Er10Ru10C19 (Cm) | r²SCAN | optical reflectivity R at 450 nm: 43 % | optical reflectivity R at 550 nm: 42 % | optical reflectivity R at 633 nm: 42 % | optical reflectivity R at 650 nm: 42 %
Au4ZnSn (P2/m) | r²SCAN | optical reflectivity R at 450 nm: 68 % | optical reflectivity R at 550 nm: 72 % | optical reflectivity R at 633 nm: 76 % | optical reflectivity R at 650 nm: 77 %
Li3Pt2Si (I41/amd) | r²SCAN | optical reflectivity R at 450 nm: 47 % | optical reflectivity R at 550 nm: 58 % | optical reflectivity R at 633 nm: 63 % | optical reflectivity R at 650 nm: 64 %
Ba3ScNb2O9 (P-3m1) | r²SCAN | optical reflectivity R at 450 nm: 12 % | optical reflectivity R at 550 nm: 9 % | optical reflectivity R at 633 nm: 6 % | optical reflectivity R at 650 nm: 5 %
BaPtCuAl (R3m) | r²SCAN | optical reflectivity R at 450 nm: 46 % | optical reflectivity R at 550 nm: 53 % | optical reflectivity R at 633 nm: 60 % | optical reflectivity R at 650 nm: 60 %
GdAl2Si2 (P-3m1) | r²SCAN | optical reflectivity R at 450 nm: 49 % | optical reflectivity R at 550 nm: 46 % | optical reflectivity R at 633 nm: 47 % | optical reflectivity R at 650 nm: 47 %
Sc4Co3Pt (R-3m) | r²SCAN | optical reflectivity R at 450 nm: 45 % | optical reflectivity R at 550 nm: 48 % | optical reflectivity R at 633 nm: 51 % | optical reflectivity R at 650 nm: 50 %
Hf2CoGe2 (C2/m) | r²SCAN | optical reflectivity R at 450 nm: 45 % | optical reflectivity R at 550 nm: 48 % | optical reflectivity R at 633 nm: 51 % | optical reflectivity R at 650 nm: 51 %
BaMg4Ga2 (Cmmm) | r²SCAN | optical reflectivity R at 450 nm: 60 % | optical reflectivity R at 550 nm: 63 % | optical reflectivity R at 633 nm: 63 % | optical reflectivity R at 650 nm: 62 %
Ca2Au6Sn (P-3m1) | r²SCAN | optical reflectivity R at 450 nm: 64 % | optical reflectivity R at 550 nm: 71 % | optical reflectivity R at 633 nm: 72 % | optical reflectivity R at 650 nm: 72 %
Mn2Pd6B (P4/mmm) | r²SCAN | optical reflectivity R at 450 nm: 58 % | optical reflectivity R at 550 nm: 65 % | optical reflectivity R at 633 nm: 65 % | optical reflectivity R at 650 nm: 65 %
Sc2CuAg (P4/mmm) | r²SCAN | optical reflectivity R at 450 nm: 33 % | optical reflectivity R at 550 nm: 33 % | optical reflectivity R at 633 nm: 45 % | optical reflectivity R at 650 nm: 47 %